According to r2SCAN, LiRh3 (#44) has an Im ε_inter at ħω = 0.5 eV of 93, an Im ε_inter at ħω = 0.75 eV of 76, an Im ε_inter at ħω = 1 eV of 58, an Im ε_inter at ħω = 1.25 eV of 54, an Im ε_inter at ħω = 1.5 eV of 48 and an Im ε_inter at ħω = 2 eV of 34.
At the r2SCAN level, Cu4Ga3La2Sn (#115) shows an Im ε_inter at ħω = 0.5 eV of 61, an Im ε_inter at ħω = 0.75 eV of 38, an Im ε_inter at ħω = 1 eV of 27, an Im ε_inter at ħω = 1.25 eV of 22, an Im ε_inter at ħω = 1.5 eV of 21 and an Im ε_inter at ħω = 2 eV of 16.
According to r2SCAN, GeHfMo (#62) has an Im ε_inter at ħω = 0.5 eV of 69, an Im ε_inter at ħω = 0.75 eV of 44, an Im ε_inter at ħω = 1 eV of 31, an Im ε_inter at ħω = 1.25 eV of 26, an Im ε_inter at ħω = 1.5 eV of 20 and an Im ε_inter at ħω = 2 eV of 22.
At the r2SCAN level, B2O6Ra2Yb (#12) shows an Im ε_inter at ħω = 0.5 eV of 0.35, an Im ε_inter at ħω = 0.75 eV of 0.40, an Im ε_inter at ħω = 1 eV of 0.74, an Im ε_inter at ħω = 1.25 eV of 1.1, an Im ε_inter at ħω = 1.5 eV of 1.6 and an Im ε_inter at ħω = 2 eV of 1.3.
According to r2SCAN, Ga2SiY (#123) has an Im ε_inter at ħω = 3 eV of 14 and an Im ε_inter at ħω = 5 eV of 6.2.
At the r2SCAN level, AgAu3La2Sn4 (#115) shows an Im ε_inter at ħω = 3 eV of 13 and an Im ε_inter at ħω = 5 eV of 6.9.
According to r2SCAN, Sn4YZr6 (#166) has an Im ε_inter at ħω = 0.5 eV of 84, an Im ε_inter at ħω = 0.75 eV of 53, an Im ε_inter at ħω = 1 eV of 27, an Im ε_inter at ħω = 1.25 eV of 20, an Im ε_inter at ħω = 1.5 eV of 16 and an Im ε_inter at ħω = 2 eV of 16.
At the r2SCAN level, C3La2Rh5 (#127) shows an Im ε_inter at ħω = 3 eV of 11 and an Im ε_inter at ħω = 5 eV of 8.0.